Simulation summary

Task: estimate the PET-MAD-S 1.6 (machine-learned potential) result for rhombohedral NaO3At (R3c).
Answer: elastic stiffness constant C44 24.12 GPa, highest phonon frequency at q = 0 for the cell used in the calculation 620.0 1/cm, Poisson's ratio (Voigt–Reuss–Hill average) 0.289, vL (polycrystal) 3.537 km s⁻¹, speed of sound (shear waves, polycrystal) 1.925 km s⁻¹ and θD from elastic constants 256.7 K

Q: What does DFT (r2SCAN) give for Ba2PaZrO6 (P4/mmm)?
A: The imaginary part of the interband dielectric function at 3 eV is 0.31 and the imaginary part of the interband dielectric function at 5 eV is 0.37.

Q: What does DD-RSH-CAM give for Li_Sr in orthorhombic SrSnO3 (Imma) (remark: The perfect crystal gains by a distortion that a defect or a carrier set off in another calculation, so it is probably unstable at 0 K, and these numbers are for the undistorted form)?
A: The (1-/0) defect level above the top of the valence band is 1.91 eV and the (1-/0) defect level below the bottom of the conduction band is 2.91 eV.

Q: What does r²SCAN+rVV10 give for Ba2Au3SnSb4 (P-4m2)?
A: The imaginary part of the interband dielectric function at 3 eV is 14 and the imaginary part of the interband dielectric function at 5 eV is 6.2.

Task: estimate the r²SCAN+rVV10 result for orthorhombic LiH2I (Cmcm).
Answer: effective hole mass for density of states calculations 3.3 m_e, NV (300 K) 1.5e+20 cm^-3 and energy spacing of the two uppermost valence bands 0.13 eV

Q: What does DFT (r2SCAN) give for Sr2LaBiO6 (C2/m)?
A: The mean atomic volume is 16.1 A^3/atom.

Task: estimate the DFT (r2SCAN) result for a (100)-oriented orthorhombic Sr3AsSb surface (Pmmn) (4.7 Å film).
Answer: surface electron affinity 2.47 eV

Task: estimate the DFT (r2SCAN) result for cubic CaZn2 (Fd-3m).
Answer: E_form -0.28 eV per atom
When CaZn2 (Imma) is measured, the formation enthalpy is -22.5 kcal/mol, or -0.325 eV/atom (298 K).

Q: What does DFT (r2SCAN) give for monoclinic CaCeFeN3 (P21/m)?
A: The effective mass of electrons is 8.40 m_e.

Task: estimate the a fit to the RPA's screening (on r²SCAN's bands) result for tetragonal CdIn2SiP4 (I-42m).
Answer: range-separation parameter 1.21 Å⁻¹

Task: estimate the DFT (r2SCAN) result for Dy2Ir2Zn (Immm).
Answer: bulk modulus B 132 GPa

Q: What does r²SCAN+rVV10 give for rhombohedral Y8As3PTe3 (R-3m)?
A: The per-atom electron population of the occupied Y(4d) states is 2.1, the per-atom electron population of the occupied As(4s) states is 1.5, the normalized first moment of the occupied As 4s projected density of states about EF is -11.37 eV, the per-atom electron population of the occupied As(4p) states is 3.9, the normalized first moment of the occupied As 4p projected density of states about EF is -3.27 eV and the per-atom electron population of the occupied P(3p) states is 4.0.

Task: estimate the DFT (r2SCAN) result for CaSc2ZrO6 (R3).
Answer: largest thickness-shear coupling k² 1.2 %, maximum effective transverse piezoelectric coefficient e31,f 0.41 C/m2 and (e31,f²/ε)_max 1.1 GPa

Task: estimate the r²SCAN+rVV10 result for La6AgSe5 (C2/m).
Answer: density of states at the Fermi level 0.58 per eV per atom

Task: estimate the DFT (r2SCAN) result for a (01-15)-oriented rhombohedral Mg4NiRh3 surface (R-3m) (no spin).
Answer: surface energy σ 1.78 J m-2

Q: What does DFT (r2SCAN) give for a (210)-oriented tetragonal Sc3Rh5B2 surface (P4/mbm) (terminated by Rh2B2 over Rh)?
A: The workfunction is 4.53 eV.

Q: What does DFT (r2SCAN) give for Zr2NiN (Cmcm)?
A: The E_form is -1.11 eV per atom.

Q: What does PBEsol+U give for Zn4SSe2Te (Pmm2)?
A: The effective mass of electrons is 0.13 m_e.

Q: What does DFT (r2SCAN) give for CoRuAs4 (P2/m)?
A: The mean net atomic charge of Co from Bader analysis is 0.17 e, the mean net atomic charge of Ru from Bader analysis is 0.03 e and the mean net atomic charge of As from Bader analysis is -0.05 e.

Task: estimate the r²SCAN shifted to the HSE06 gap result for monoclinic AgPd(BF4)2 (C2/m).
Answer: long-wavelength refractive index 1.42, ε_inf 2.01, optical constant n at 589 nm 1.43, optical anisotropy Δn in the long-wavelength limit 0.014, Δn at 589 nm 0.014 and Abbe coefficient 88

Q: What does hybrid DFT (HSE06) give for tetragonal MgAu2Se4 (I41/a)?
A: The cell parameter a is 7.030 Å, the c is 12.59 Å, the density is 7.839 g/cm^3, the mean nearest-neighbour (NN) spacing is 2.513 Å and the average nearest-neighbor distance around Se (CN = 2) is 2.486 Å.

Task: estimate the r²SCAN shifted to the HSE06 gap result for Rb3CuHg2F9 (C2/m).
Answer: energy at which direct absorption first reaches 1 per micrometre 3.61 eV, theoretical E_onset − Eg 1.00 eV, energy at which direct absorption first reaches 10 per micrometre 4.60 eV, optical absorption coefficient for vertical transitions at a wavelength of 589 nm 0.00 per μm and theoretical maximum power conversion efficiency of a 0.5 μm thick solar cell from direct absorption 1.5 %

Task: estimate the DFT (PBEsol) result for orthorhombic YCuS2 (Pnma).
Answer: E_form -1.45 eV per atom

Task: estimate the r²SCAN+rVV10 result for CuSbS2 (001) covered by MnIr (110) (remark: this method failed a lab check: work of separation).
Answer: work of separation 2.59 J m-2